- FePt12Ga3 (P4/mmm): r2SCAN zz component of the Fe electric-field-gradient tensor in its principal axis system -0.78 ×10²¹ V/m², EFG asymmetry parameter η at the Fe site 0.13
- La4MnSn8 (Pmm2): r2SCAN zz component of the Mn electric-field-gradient tensor in its principal axis system -0.93 ×10²¹ V/m², EFG asymmetry parameter η at the Mn site 0.62, magnitude of the Mn quadrupole coupling constant 7.42 MHz, highest ν_NQR(Mn) 2.09 MHz